## LaAsTe (001) covered by Zr5Al3C (10-10)
r2SCAN+rVV10 results
shortest distance across the interface: 2.55 Å
dipole potential step across the interface: 0.96 eV

## I4/mcm TiSb2(101) on P63mc CdSe(10-10)
r2SCAN+rVV10 results
shortest distance across the interface: 2.67 Å
dipole potential step across the interface: -0.604 eV

## lanthanum rhodate (110) covered by sodium (110)
r2SCAN+rVV10 results
shortest distance across the interface: 2.16 Å
dipole potential step across the interface: -0.473 eV

## AlGaAs2 (112) [zincblende (110)] covered by platinum diselenide (0001)
r2SCAN+rVV10 results
shortest distance across the interface: 2.55 Å
dipole potential step across the interface: 0.15 eV

## lanthanum oxyselenide (0001) covered by ruthenium (0001)
r2SCAN+rVV10 results
shortest distance across the interface: 2.19 Å
dipole potential step across the interface: 2.14 eV

## Pm-3m ThTe(111) on R-3c Al2O3(0001)
r2SCAN+rVV10 results
shortest distance across the interface: 2.40 Å

## chromium tribromide (0001) covered by ZrRu (100)
r2SCAN+rVV10 results
shortest distance across the interface: 2.68 Å
dipole potential step across the interface: -1.16 eV

## scandium niobate (010) covered by hexagonal carbon (0001)
r2SCAN+rVV10 results
shortest distance across the interface: 2.99 Å
dipole potential step across the interface: -0.262 eV

## P63mc GaN(11-20) on Fd-3m C(110), fit 2
r2SCAN+rVV10 results
shortest distance across the interface: 1.46 Å

## barium hexafluorostannate (01-12) covered by trivanadium silicide (100)
r2SCAN+rVV10 results
shortest distance across the interface: 1.98 Å
dipole potential step across the interface: 0.369 eV

## gold(III) oxide (110) covered by strontium pyrotantalate (010)
r2SCAN+rVV10 results
shortest distance across the interface: 2.04 Å

## Ia-3 In2O3(100) on Pnna GeAsSe(001)
r2SCAN+rVV10 results
shortest distance across the interface: 1.80 Å

## P63/mcm Hf5Si3(10-11) on P-3m1 HfS2(0001)
r2SCAN+rVV10 results
shortest distance across the interface: 2.46 Å
dipole potential step across the interface: -1.50 eV

## NaInSe2 (10-14) covered by silver (100)
r2SCAN+rVV10 results
shortest distance across the interface: 2.82 Å
dipole potential step across the interface: 0.344 eV

## I4/mmm WSi2(110) on P-3m1 SrMg2As2(0001)
r2SCAN+rVV10 results
shortest distance across the interface: 2.55 Å
dipole potential step across the interface: 1.57 eV

## ruthenium disulfide (100) covered by YMg (100)
r2SCAN+rVV10 results
shortest distance across the interface: 2.48 Å
dipole potential step across the interface: -1.63 eV

## P-3m1 Ta2C(0001) on P-3m1 HfS2(0001)
r2SCAN+rVV10 results
shortest distance across the interface: 2.40 Å
dipole potential step across the interface: -0.17 eV

## magnesium titanate (0001) covered by hafnium diboride (10-11)
r2SCAN+rVV10 results
shortest distance across the interface: 2.25 Å
dipole potential step across the interface: 1.18 eV

## magnesium aluminate (100) covered by zinc silicon arsenide (100)
r2SCAN+rVV10 results
shortest distance across the interface: 1.62 Å

## SnF3 (110) covered by niobium arsenide (101)
r2SCAN+rVV10 results
shortest distance across the interface: 2.02 Å
dipole potential step across the interface: -0.79 eV

## neodymium scandate (001) covered by gold (110)
r2SCAN+rVV10 results
shortest distance across the interface: 2.15 Å
dipole potential step across the interface: 0.784 eV

## barium hydride (100) covered by Ni3Sn4 (100)
r2SCAN+rVV10 results
shortest distance across the interface: 1.55 Å

## Bi2Te2Se (0001) covered by trinickel boride (010)
r2SCAN+rVV10 results
shortest distance across the interface: 2.44 Å

## magnesium heptaboride (001) covered by platinum ditelluride (0001)
r2SCAN+rVV10 results
shortest distance across the interface: 2.27 Å
dipole potential step across the interface: 0.60 eV